First-principles data

| Crystal | Symmetry | Method | DOS near E_F (about ±0.4 eV) [states/eV per atom] |
|---|---|---|---|
| Ca2CuO3 | Immm | HSE06 hybrid DFT | 0.097 |